DFT results

Crystal, Space group, Theory, Result
MgRh2Sn4, "R-3m, no. 166", r²SCAN, ε2^inter(3 eV) 11; ε2^inter(5 eV) 8.1
YPdPt4Al2, "I4/mmm, no. 139", r²SCAN, ε2^inter(3 eV) 17; ε2^inter(5 eV) 7.4
MnRuAl2, "P4/mmm, no. 123", r²SCAN, ε2^inter(3 eV) 15; ε2^inter(5 eV) 6.6
PtZn3, Pmmn, r²SCAN, ε2^inter(0.5 eV) 50; ε2^inter(0.75 eV) 45; ε2^inter(1 eV) 42; ε2^inter(1.25 eV) 30; ε2^inter(1.5 eV) 24; ε2^inter(2 eV) 12
Ca2IrCu, "P4/mmm, no. 123", r²SCAN, ε2^inter(0.5 eV) 52; ε2^inter(0.75 eV) 37; ε2^inter(1 eV) 36; ε2^inter(1.25 eV) 39; ε2^inter(1.5 eV) 29; ε2^inter(2 eV) 11
Zr3NiIr2ZnIn2, "Amm2, no. 38", r²SCAN, ε2^inter(3 eV) 16; ε2^inter(5 eV) 11
Y6Ru2In, "Immm, no. 71", r²SCAN, ε2^inter(3 eV) 12; ε2^inter(5 eV) 6.0
La3Mg2Zn9, "Immm, no. 71", r²SCAN, ε2^inter(0.5 eV) 94; ε2^inter(0.75 eV) 52; ε2^inter(1 eV) 43; ε2^inter(1.25 eV) 35; ε2^inter(1.5 eV) 30; ε2^inter(2 eV) 23
ScGe, "Pnma, no. 62", r²SCAN, ε2^inter(0.5 eV) 16; ε2^inter(0.75 eV) 29; ε2^inter(1 eV) 31; ε2^inter(1.25 eV) 16; ε2^inter(1.5 eV) 13; ε2^inter(2 eV) 14
AgBi2, "C2/m, no. 12", r2SCAN+rVV10, ε2^inter(3 eV) 5.6; ε2^inter(5 eV) 8.2
HfTa3Co2, "Fmm2, no. 42", r²SCAN, ε2^inter(3 eV) 19; ε2^inter(5 eV) 10
Hf3CPN, "P-3m1, no. 164", r²SCAN, ε2^inter(3 eV) 9.9; ε2^inter(5 eV) 7.3
LuPb3, "Pm-3m, no. 221", r²SCAN, ε2^inter(0.5 eV) 82; ε2^inter(0.75 eV) 46; ε2^inter(1 eV) 47; ε2^inter(1.25 eV) 42; ε2^inter(1.5 eV) 35; ε2^inter(2 eV) 20
Rh2TaAl, "I4/mmm, no. 139", r²SCAN, ε2^inter(0.5 eV) 30; ε2^inter(0.75 eV) 23; ε2^inter(1 eV) 19; ε2^inter(1.25 eV) 20; ε2^inter(1.5 eV) 20; ε2^inter(2 eV) 19
LaZnAl, "Pnma, no. 62", r²SCAN, ε2^inter(0.5 eV) 44; ε2^inter(0.75 eV) 42; ε2^inter(1 eV) 40; ε2^inter(1.25 eV) 38; ε2^inter(1.5 eV) 30; ε2^inter(2 eV) 26
LaPd4Te2, "P42/mnm, no. 136", r²SCAN, ε2^inter(3 eV) 12; ε2^inter(5 eV) 6.1
La4RuBi2, I4/mmm, r2SCAN+rVV10, ε2^inter(3 eV) 13; ε2^inter(5 eV) 8.5
Mg2AgIn, "I4/mmm, no. 139", r²SCAN, ε2^inter(3 eV) 6.3; ε2^inter(5 eV) 1.6
ScHf5N6, "C2/m, no. 12", r²SCAN, ε2^inter(0.5 eV) 65; ε2^inter(0.75 eV) 13; ε2^inter(1 eV) 4.8; ε2^inter(1.25 eV) 2.3; ε2^inter(1.5 eV) 1.3; ε2^inter(2 eV) 0.54
Ba2Pt2Au, C2/c, r²SCAN, ε2^inter(0.5 eV) 21; ε2^inter(0.75 eV) 23; ε2^inter(1 eV) 24; ε2^inter(1.25 eV) 18; ε2^inter(1.5 eV) 15; ε2^inter(2 eV) 14
Ni4PtSn, "P6/mmm, no. 191", r²SCAN, ε2^inter(0.5 eV) 72; ε2^inter(0.75 eV) 50; ε2^inter(1 eV) 36; ε2^inter(1.25 eV) 32; ε2^inter(1.5 eV) 25; ε2^inter(2 eV) 20
Mg2RhCu3, "R-3m, no. 166", r²SCAN, ε2^inter(3 eV) 7.4; ε2^inter(5 eV) 5.4
CsRb2Ag2Cl7, "I4/mmm, no. 139", r2SCAN+rVV10, ε2^inter(3 eV) 0.09; ε2^inter(5 eV) 0.04
RuCuZn, "P4/nmm, no. 129", r²SCAN, ε2^inter(3 eV) 23; ε2^inter(5 eV) 7.2
ScZrB24, "R-3m, no. 166", r²SCAN, ε2^inter(0.5 eV) 45; ε2^inter(0.75 eV) 15; ε2^inter(1 eV) 11; ε2^inter(1.25 eV) 6.3; ε2^inter(1.5 eV) 3.2; ε2^inter(2 eV) 3.0
TlMo3Se3, "P63/m, no. 176", r2SCAN+rVV10, ε2^inter(0.5 eV) 0.01; ε2^inter(0.75 eV) 0.03; ε2^inter(1 eV) 0.62; ε2^inter(1.25 eV) 0.77; ε2^inter(1.5 eV) 4.0; ε2^inter(2 eV) 5.0
ErRh3B2, P6/mmm, r²SCAN, ε2^inter(3 eV) 13; ε2^inter(5 eV) 8.1
CePt4In, "F-43m, no. 216", r²SCAN, ε2^inter(3 eV) 18; ε2^inter(5 eV) 9.6
SrNiGe2Si, I4mm, r²SCAN, ε2^inter(0.5 eV) 45; ε2^inter(0.75 eV) 32; ε2^inter(1 eV) 43; ε2^inter(1.25 eV) 21; ε2^inter(1.5 eV) 16; ε2^inter(2 eV) 15
WNi2Pt, "Pnma, no. 62", r²SCAN, ε2^inter(0.5 eV) 35; ε2^inter(0.75 eV) 32; ε2^inter(1 eV) 40; ε2^inter(1.25 eV) 41; ε2^inter(1.5 eV) 33; ε2^inter(2 eV) 40
ScPdSi, "Pnma, no. 62", r²SCAN, ε2^inter(3 eV) 10; ε2^inter(5 eV) 9.3
Ca3RhGe3, Cmcm, r²SCAN, ε2^inter(3 eV) 8.7; ε2^inter(5 eV) 6.7